Computed values

Ba4Sc3O8 (I4/mmm) by r2SCAN -> unit cell volume (Z = 2) 506.4 Å³, volume per atom 16.88 Å³
hexagonal HfWNb2N4 (P-6m2) by r2SCAN -> unit cell volume 85.81 Å³, number of atoms in the cell 8, volume per atom 10.73 Å³
tetragonal zinc tin phosphide (P-4m2) by r2SCAN -> unit cell volume (4 atoms) 90.28 Å³
trigonal Mg4Ta2O9 (P3) by SevenNet-l3i5 (machine-learned potential) -> unit cell volume (Z = 2) 342.6 Å³, volume per atom 11.42 Å³
cubic indium (Pm-3m) by revPBE+D3 -> unit cell volume (1 atom) 29.17 Å³
A-type Y2O3 (P-3m1) by PBEsol -> unit cell volume (5 atoms) 66.25 Å³, volume per atom 13.25 Å³
trigonal W2SiO6 (P-3m1) by r2SCAN -> unit cell volume (Z = 4) 469.1 Å³, volume per atom 13.03 Å³
triclinic Os2NBr8 (P-1) by r2SCAN+rVV10 -> unit cell volume (Z = 1) 294.2 Å³, volume per atom 26.75 Å³
fluorite-type strontium chloride (Fm-3m) by r2SCAN+D3 -> unit cell volume 336.4 Å³, number of formula units Z 4
monoclinic CsGe8H (P2/m) by r2SCAN -> unit cell volume (20 atoms) 476.8 Å³
trigonal InScN2 (P3m1) by MACE-MPA-0+D3(BJ) (machine-learned potential) -> unit cell volume 59.31 Å³, number of formula units Z 1
orthorhombic Ti2Nb3CN4 (Immm) by SevenNet-0 (machine-learned potential) -> unit cell volume (20 atoms) 211.0 Å³
orthorhombic Sb2Te5 (Fdd2) by TM -> unit cell volume (Z = 8) 2168 Å³, volume per atom 38.72 Å³
HfGaAl (Imma) by r2SCAN+SOC -> unit cell volume (Z = 4) 200.4 Å³
rhombohedral ScWN3 (R3c) by r2SCAN -> unit cell volume (hexagonal axes) 346.8 Å³, number of formula units Z 6, volume per atom 11.56 Å³
orthorhombic C4H6N2S2Ge (Pmmn) by HSE06+D3 -> unit cell volume 419.1 Å³, number of atoms in the cell 30
monoclinic C2H5N7O4 (P21/c) by r2SCAN+rVV10 -> unit cell volume 647.2 Å³, number of atoms in the cell 72
cubic silver orthovanadate (P-43m) by AM05 -> unit cell volume 121.1 Å³, number of formula units Z 1
orthorhombic V5Ag (Cmmm) by optB86b-vdW -> unit cell volume 165.6 Å³, number of formula units Z 2
rhombohedral K3B6O10Br (R3m) by r2SCAN -> unit cell volume (hexagonal axes, 60 atoms) 784.8 Å³
trigonal CmCuZnAs2 (P3m1) by r2SCAN -> unit cell volume 100.0 Å³, number of atoms in the cell 5
trigonal erbium oxysulfide (P-3m1) by HSE06 -> unit cell volume (Z = 1) 78.95 Å³
tetragonal Li2GeMoN4 (I-4) by MACE-MPA-0 (machine-learned potential) -> unit cell volume 198.6 Å³, number of formula units Z 2, volume per atom 12.42 Å³
Ca3Mg2As2S2 (P21/m) by r2SCAN -> unit cell volume 1672 Å³, number of formula units Z 8